{"compound": "LaPd6Al4", "space_group": "P-6m2, hexagonal", "method": "r2SCAN", "per-atom electron population of the occupied La(5d) states": 2.1, "mean energy of the filled lanthanum 5d states measured from the Fermi level [eV]": -2.53, "per-atom electron population of the occupied La(4f) states": 0.2, "mean energy of the filled lanthanum 4f states measured from the Fermi level [eV]": -2.24, "per-atom electron population of the occupied Pd(4d) states": 9.3, "mean energy of the filled palladium 4d states measured from the Fermi level [eV]": -3.57}